Calculated properties

[r²SCANh] orthorhombic GeTcO₄ [Cmmm, No. 65]: unit cell volume (12 atoms) = 121.4 Å³
[GGA-PBEsol] tetragonal GeSi₃C₄ [P4̄m2, No. 115]: unit cell volume (8 atoms) = 85.68 Å³
[PET-MAD-S 1.6+D3(BJ) (machine-learned potential)] monoclinic C₆H₆IP [P2₁/m, No. 11]: unit cell volume (Z = 2) = 371.3 Å³
[r2SCAN meta-GGA] cubic NiSc₃₂Sb₃₁ [Im3̄m, No. 229]: unit cell volume (Z = 2) = 3007 Å³
[HSE06 hybrid DFT] Mg3BeN2O [P4/mmm]: unit cell volume = 71.32 Å³, number of atoms in the cell = 7
[DFT-LDA] low-cristobalite GaPO₄: unit cell volume = 318.3 Å³, number of formula units Z = 4, volume per atom = 13.26 Å³
[DFT-LDA] tetragonal In₂CuPd [P4/mmm, No. 123]: unit cell volume = 65.20 Å³, number of formula units Z = 1, volume per atom = 16.30 Å³
[r2SCAN meta-GGA] rhombohedral PdNi₈Ca₃ [R3̄m, No. 166]: unit cell volume (hexagonal axes, 36 atoms) = 528.1 Å³
[GGA-PBE] monoclinic Au₅Ho₂ [C2/m, No. 12]: unit cell volume = 286.0 Å³, number of formula units Z = 2
[GGA-PBEsol] tetragonal TiRaLi₂Se₄ [I4̄2m, No. 121]: unit cell volume = 419.5 Å³, number of formula units Z = 2
[HSE06 hybrid DFT] monoclinic GaAgTe₂ [P2₁/c, No. 14]: unit cell volume (Z = 4) = 487.6 Å³, volume per atom = 30.47 Å³
[r2SCAN meta-GGA] monoclinic Co₁₂K₃Ge₂As₃₄ [C2/m, No. 12]: unit cell volume (102 atoms) = 1710 Å³
[PBE+D3(BJ)] Se [Pm-3m]: unit cell volume = 21.78 Å³, number of atoms in the cell = 1
[HSE06 hybrid DFT] KZnSb [P63/mmc]: unit cell volume = 190.5 Å³, number of formula units Z = 2
[GGA-PBE] cubic PbAuYb [F4̄3m, No. 216]: unit cell volume (12 atoms) = 333.6 Å³
[r2SCAN meta-GGA] CuO [P42/mmc]: unit cell volume (Z = 2) = 42.93 Å³
[r2SCAN meta-GGA] monoclinic RhLiGe₂O₆ [C2/c, No. 15]: unit cell volume = 434.4 Å³, number of formula units Z = 4, volume per atom = 10.86 Å³
[GGA-PBEsol] monoclinic MoSrO₄ [P2₁/m, No. 11]: unit cell volume = 181.1 Å³, number of formula units Z = 2
[r2SCAN meta-GGA] monoclinic Na₂Si₂O₅ [P2₁/c, No. 14]: unit cell volume (Z = 4) = 485.3 Å³
[r²SCAN+U] trigonal NpFePbO₆ [P3̄1c, No. 163]: unit cell volume (18 atoms) = 266.8 Å³
[r2SCAN meta-GGA] trigonal Sn₂PtS₆ [P3̄1m, No. 162]: unit cell volume (9 atoms) = 212.6 Å³, volume per atom = 23.62 Å³
[PET-OMat-S (machine-learned potential)] hexagonal MgSiN₂ [P6̄m2, No. 187]: unit cell volume (Z = 1) = 40.37 Å³
[r²SCAN0+SOC] Ga5PAsSb3 [R3m]: unit cell volume (hexagonal axes) = 761.6 Å³, number of atoms in the cell = 30
[GGA-PBEsol] α-PbO2-type SnO₂: unit cell volume (12 atoms) = 143.2 Å³, volume per atom = 11.93 Å³